Simulation summary

According to PBEsol, In2B2P3Sb [R3m, rhombohedral] has an elastic constant C33 of 210.8 GPa, an elastic constant C44 of 36.21 GPa, a Poisson's ratio (Hill average) of 0.278, a Vickers hardness (empirical estimate) of 6.503 GPa, a longitudinal speed of sound in a polycrystal of 5.355 km/s and a transverse speed of sound in a polycrystal of 2.968 km/s.